DFT results

Crystal, Symmetry, Method, Result
Y4NiCu3, P4/mmm, LDA, unit-cell volume 149.0 Å³; number of atoms in the cell 8
Ti4TaCu3, "P4/mmm, tetragonal", SG4, unit-cell volume (Z = 1) 118.2 Å³; volume per atom 14.77 Å³
FeRuSi2, "P4/mmm, tetragonal", PET-OMAD-S (machine-learned potential), unit-cell volume 45.51 Å³; number of atoms in the cell 4; volume per atom 11.38 Å³
La5ScIn2N2, "I4/mmm, tetragonal", WC, unit-cell volume (20 atoms) 498.2 Å³
chalcopyrite AgAlS2, -, MACE-MPA-0 (machine-learned potential), unit-cell volume (Z = 4) 348.3 Å³
Mg2PdH2, "I4/mmm, tetragonal", r²SCAN, unit-cell volume 114.7 Å³; number of atoms in the cell 10; volume per atom 11.47 Å³
AgAuSn, "R-3m, rhombohedral", GGA-PBEsol, unit-cell volume (hexagonal axes) 378.8 Å³; number of atoms in the cell 18
YCoAl2, Cmcm, r²SCAN, unit-cell volume 282.4 Å³; number of formula units Z 4; volume per atom 17.65 Å³
FeZnTe2, "P-4m2, tetragonal", rev-vdW-DF2, unit-cell volume 99.43 Å³; number of formula units Z 1
Zr2CoNi, "Amm2, orthorhombic", r²SCAN, unit-cell volume 131.1 Å³; number of formula units Z 2
LaYO3, "Pm-3m, cubic", GGA-PBEsol, unit-cell volume (Z = 1) 77.69 Å³
CoB, "Pnma, orthorhombic", PET-OMat-S (machine-learned potential), unit-cell volume (Z = 4) 62.14 Å³
HfTiSi4, "Amm2, orthorhombic", r²SCAN, unit-cell volume 182.4 Å³; number of formula units Z 2
Mg2PN3, "Cmc21, orthorhombic", SevenNet-0 (machine-learned potential), unit-cell volume (Z = 4) 265.0 Å³; volume per atom 11.04 Å³
Hf2NbS5Te, Cm, r²SCAN+D3(BJ), unit-cell volume (Z = 2) 409.0 Å³
LiCu2F4, "Fd-3m, cubic", SevenNet-l3i5 (machine-learned potential), unit-cell volume (56 atoms) 660.4 Å³